formula & symmetry & case & theory & remark & result & measured \\
\hline
LiThPdIn & F-43m & - & r²SCAN + spin-orbit coupling & - & magnitude of the valence-band spin splitting 0.00 meV; coefficient α of the SOC-induced valence-band spin splitting 0.22 eV Å; spin splitting Δ_CB 0.00 meV & - \\
half-Heusler titanium cobalt antimonide & - & As dopant on a Sb site, growth conditions giving the lowest defect formation energy & r²SCAN with HSE06 band edges & - & E_f(q = 0, E_F = E_VBM) 0.22 eV & - \\
NaTl3Pu2Se6 & C2/m & - & r²SCAN+rVV10 shifted to the HSE06 gap & - & index of refraction at 589 nm along a principal axis tilted 36° from b 2.46; n(589 nm) at 42° from c 2.79; refractive index at 589 nm for light polarized at 39° to a 3.00 & - \\
ZnTi4N3 & P63/mcm & - & DFT-r2SCAN & - & calculated E_g 0.00 eV & - \\
Sr2Rh3Zn & R-3m & (10-11) surface plane & DFT-r2SCAN & - & E_vac − E_F 2.38 eV & - \\
Ta2MoSe2S4 & P3m1 & - & r²SCAN+rVV10 & - & volumetric mass density 6.68 g cm⁻³ & - \\
Ti3Fe & Immm & - & PBEsol+DMFT & - & maximum long-time d-shell magnetic moment in the paramagnetic phase 0.151 μ_B; max. d-shell μ_inst 1.692 μ_B; quasi-particle mass in units of the bare band mass 1.220 & - \\
YScSe2O6F2 & Pm & - & OFR2 & doubtful & hole conductivity effective mass (directional harmonic mean) 2.102 m_e & - \\
Cd2SnGeP4 & I-4 & Al dopant on a Ge site, growth conditions giving the lowest defect formation energy & r²SCAN with HSE06 band edges & - & formation energy (E_F = E_g/2) 0.23 eV & - \\
TiNi3 on F-terminated diamond(111) & - & - & DFT-r2SCAN & - & specific interfacial energy -3.40 J/m² & - \\
Sr2Bi2Te5 & P-3m1 & at 300 K & r²SCAN+rVV10 & - & frequency below which phonons contribute 50% of κ_L 33 1/cm; frequency below which phonons contribute 90% of κ_L 82 1/cm & - \\
1T-TaSe2 contact to 1L-InSe & - & - & r²SCAN+rVV10 & - & rigid work of separation 0.247 J/m²; monolayer–substrate separation 3.39 Å; WF of the contact 4.84 eV; vacuum-level shift ΔE_vac upon sheet adsorption -0.00484 eV & - \\
aluminum phosphide (110)/gadolinium orthogallate (001) interface & - & - & r²SCAN+rVV10 with HSE06 band edges & 4f levels left out & barrier height for holes going from AlP to GdGaO3 2.46 eV; barrier height for electrons going from GdGaO3 to AlP -1.10 eV & - \\
BiInSbO6 & P42nm & - & DFT-r2SCAN & - & EFG V_zz (Bi) 11.9 ×10²¹ V/m²; η_Q(Bi) 0.33; Bi quadrupolar coupling constant C_Q (absolute value) 121 MHz; highest nuclear quadrupole resonance frequency of bismuth 20.0 MHz; EFG V_zz (In) 6.78 ×10²¹ V/m²; η_Q(In) 0.01 & - \\
WNiIr & Imm2 & - & DFT-r2SCAN & - & unscreened free-electron (Drude) plasma energy 5.36 eV; minimum unscreened ħω_p over polarizations 3.22 eV; solar absorptance α_s (opaque) 38 %; visible light transmission (VLT) through a 10 nm film 13 %; energy width ΔE of the hyperbolic window 0.00 eV; absorptive part ε_2 of the interband dielectric function averaged from 800 to 2500 nm 37 & - \\
Zr3Cu4Ge2 & P-62m & (11-20) surface plane, terminated by Cu over 2 Zr & DFT-r2SCAN & - & E_vac − E_F 3.42 eV & - \\
NbFe4Pd & F-43m & - & vdW-DF-cx & - & total magnetic moment per atom 1.23 μB/atom & - \\
Pd2CuZn8 & P-1 & - & DFT-r2SCAN & - & real permittivity ε′ at 633 nm -11; ε_2 at 633 nm 15 & - \\
FeAlSi & I4mm & neutral Fe on the Si site, supercell of 27 atoms & TM & - & mean density of states in a window of roughly ±0.4 eV centred on E_F 0.252 states/eV per atom; spin polarization near the Fermi level 5.73 %; total spin moment per cell 9.879 μ_B; maximum local spin moment 2.269 μ_B & - \\
C7H6CdN4S2 & P21/c & - & r²SCAN+rVV10 shifted to the HSE06 gap & - & refractive index at 589 nm for light polarized at 8° to a 1.79; index of refraction at 589 nm almost perpendicular to the ab-plane 1.87; n (E ∥ b, λ = 589 nm) 2.00 & - \\
MgCd4S2Te3 & R3m & - & DFT-PBEsol & - & G_H 14.35 GPa; Young's modulus E in the Hill approximation 38.96 GPa; elastic stiffness coefficient c11 67.94 GPa; elastic stiffness coefficient c12 34.61 GPa; elastic stiffness coefficient c13 32.10 GPa; elastic stiffness coefficient c33 76.24 GPa & - \\
TiAlN2(001) [rock salt (100)] deposited on manganese aluminum (101) & - & - & r²SCAN+rVV10 & - & work of separation 2.46 J/m²; shortest nearest-neighbor distance across the interface 2.17 Å; contact potential difference V_CPD -3.05 eV & - \\
amorphous Zr67Ti25Ta8 oxide & - & - & r²SCAN+rVV10 & a learned potential made the glass & mean Born effective charge of oxygen -2.60 e; mean Born effective charge of tantalum 6.05 e; mean Born effective charge of titanium 5.03 e; mean Born effective charge of zirconium 5.33 e & - \\
TmNiO3 & Pnma & - & r²SCAN+U & 4f levels left out & total mag. moment w/o 4f contribution 1 μB per formula unit; magnetic polarization J with 4f moments omitted 0.23 T; percent spin polarization at the Fermi level excluding 4f moments 100 & - \\
high-temperature clinoenstatite (magnesium metasilicate) & - & - & DFT-r2SCAN & - & volumetric mass density 3.10 g cm⁻³; energy relative to competing phases 7 meV per atom; crystal binding energy relative to isolated atoms 6.04 eV per atom & MgSiO3 (high clinoenstatite (triclinic)): density = 3.075 g/cm³ (298 K) \\
strontium hydride chloride (001)/V2Se9(110) interface & - & - & r²SCAN+rVV10 with HSE06 band edges & - & barrier height for holes going from SrHCl to V2Se9 -0.95 eV; barrier height for electrons going from V2Se9 to SrHCl 2.56 eV & - \\
Ni3P2S8 & P-3m1 & - & r²SCAN+rVV10 & - & rigidity modulus 12.7 GPa; elastic modulus 32.1 GPa; lateral contraction ratio ν 0.27; volumetric mass density 3.04 g cm⁻³; bulk modulus (K) 23.1 GPa; Ranganathan–Ostoja-Starzewski anisotropy index 1.1 & - \\
palmierite (potassium lead sulfate) & - & - & DFT-r2SCAN & - & S–O nearest-neighbor distance 1.47 Å; Pb–O nearest-neighbor distance 2.63 Å; K–O nearest-neighbor distance 2.70 Å & - \\
CaY5S6 & C2/m & - & DFT-r2SCAN & - & single-crystal elastic constant C44 75.6 GPa; single-crystal elastic constant C55 76.9 GPa; single-crystal elastic constant C66 54.2 GPa; single-crystal elastic constant C15 -31.8 GPa; single-crystal elastic constant C25 32.3 GPa; single-crystal elastic constant C35 -0.3 GPa & - \\
Hf2Ti3Ir & R-3m & - & DFT-HSE06 & - & B_0 150 GPa & - \\
Bi3GaS6 & Cmc21 & (110) surface plane, terminated by S over Bi, from the bulk band edges & DFT-HSE06 & - & surface electron affinity (EA) 4.22 eV & - \\
AgAu4 & Immm & - & DFT-r2SCAN & - & Bader volume averaged over Ag sites 15.4 Å^3; Bader volume averaged over Au sites 18.0 Å^3 & - \\